Simulation summary

Q: What does GGA-PBEsol give for intermetallic Pd5Ag4 (I4/m, tetragonal)?
A: The unit cell volume is 278.5 Å³ and the number of atoms in the cell is 18.

Task: estimate the r²SCAN result for TiCu2 (Cmcm).
Answer: unit cell volume 159.1 Å³, number of formula units Z 4 and volume per atom 13.25 Å³

Task: estimate the GAM result for SrCaSb2N2 (Pm).
Answer: unit cell volume 142.9 Å³ and number of formula units Z 1

Q: What does rVV10 give for Ge4O2SeTe (Pm)?
A: The unit cell volume is 178.2 Å³ and the number of atoms in the cell is 8.

Q: What does r²SCAN give for cubic perovskite NbBaO3?
A: The unit cell volume (5 atoms) is 68.95 Å³.

Task: estimate the PET-OMat-S (machine-learned potential) result for CdMg2CaN2I2 (Cmm2, orthorhombic).
Answer: unit cell volume (Z = 2) 406.7 Å³ and volume per atom 25.42 Å³

Task: estimate the SOGGA result for intermetallic Mn6GaSn (P4/mmm, tetragonal) (remark: not the ground state; doubtful: the cells may be in different spin or electronic states, so their differences needn't come from the stated change).
Answer: unit cell volume (Z = 1) 101.0 Å³

Q: What does MACE-MPA-0 (machine-learned potential) give for Ga5P3As2 (Cm, monoclinic)?
A: The unit cell volume is 438.2 Å³ and the number of formula units Z is 2.

Task: estimate the r²SCAN result for Nb6W5Rh (Immm).
Answer: unit cell volume 400.6 Å³ and number of formula units Z 2

Task: estimate the MACE-MPA-0 (machine-learned potential) result for MgSiO3 post-perovskite.
Answer: unit cell volume 168.7 Å³ and number of atoms in the cell 20

Task: estimate the r²SCAN result for NbPSe (Immm, orthorhombic).
Answer: unit cell volume (12 atoms) 211.2 Å³

Q: What does r²SCAN give for intermetallic Y2MgIr2 (P4/mbm, tetragonal)?
A: The unit cell volume is 211.8 Å³ and the number of atoms in the cell is 10.

Q: What does r²SCAN+rVV10 give for Na3TiCl7 (Cm)?
A: The unit cell volume (Z = 2) is 521.6 Å³.

Task: estimate the GGA-PBEsol result for intermetallic Ti2Sn3 (P4/m, tetragonal).
Answer: unit cell volume 201.1 Å³ and number of atoms in the cell 10

Task: estimate the HSE result for TiMo5 (P2/m).
Answer: unit cell volume (6 atoms) 92.22 Å³

Task: estimate the EAM (force field) result for intermetallic CoNi3 (P63/mmc, hexagonal).
Answer: unit cell volume 88.09 Å³ and number of atoms in the cell 8

Q: What does HSE03 give for intermetallic ScPtNiCu (Pmmm, orthorhombic)?
A: The unit cell volume is 56.37 Å³, the number of atoms in the cell is 4 and the volume per atom is 14.09 Å³.

Q: What does GGA-PBEsol give for tin selenide (SnSe2) (Fd-3m, cubic)?
A: The unit cell volume (48 atoms) is 1263 Å³.

Task: estimate the r²SCAN result for intermetallic Ba2Zn3Al2 (C2/m, monoclinic).
Answer: unit cell volume 350.4 Å³, number of formula units Z 2 and volume per atom 25.03 Å³

Task: estimate the GGA-PBEsol result for Pb2OF2 (P42/nmc).
Answer: unit cell volume 381.3 Å³ and number of formula units Z 4

Task: estimate the PET-OMat-S+D3(BJ) (machine-learned potential) result for Ga4CdAs4Te (R3m, rhombohedral).
Answer: unit cell volume (hexagonal axes) 748.0 Å³, number of atoms in the cell 30 and volume per atom 24.93 Å³

Task: estimate the GGA-PBEsol result for Li2GeTe3 (P1, triclinic).
Answer: unit cell volume (Z = 2) 327.7 Å³ and volume per atom 27.31 Å³

Q: What does LDA give for rock-salt CaTe (Fm-3m, cubic)?
A: The unit cell volume (Z = 4) is 240.8 Å³.

Q: What does HSE06+D3 give for HfLaO2N (P212121, orthorhombic)?
A: The unit cell volume (20 atoms) is 270.4 Å³ and the volume per atom is 13.52 Å³.

Q: What does r²SCAN+rVV10 give for intermetallic MgLaScIn (F-43m, cubic)?
A: The unit cell volume (16 atoms) is 421.5 Å³ and the volume per atom is 26.34 Å³.

Task: estimate the PET-OMat-S (machine-learned potential) result for Y5InSe4 (I4/m).
Answer: unit cell volume 507.9 Å³ and number of atoms in the cell 20

Q: What does MACE-MPA-0+D3(BJ) (machine-learned potential) give for BiSbSeTe2 (Cm, monoclinic)?
A: The unit cell volume is 310.0 Å³ and the number of atoms in the cell is 10.

Task: estimate the r²SCAN result for V11Al5 (Pm-3m).
Answer: unit cell volume 229.4 Å³ and number of formula units Z 1

Task: estimate the r²SCAN result for MoNiGe (Pnma).
Answer: unit cell volume (Z = 4) 160.7 Å³

Q: What does r²SCAN+U give for NiCr2O6 (P-1)?
A: The unit cell volume (27 atoms) is 314.6 Å³ and the volume per atom is 11.65 Å³.

Q: What does PET-OMat-S (machine-learned potential) give for V3W (Immm)?
A: The unit cell volume (8 atoms) is 112.9 Å³.

Q: What does WC give for intermetallic TiAgCu (I4mm, tetragonal)?
A: The unit cell volume (6 atoms) is 88.06 Å³ and the volume per atom is 14.68 Å³.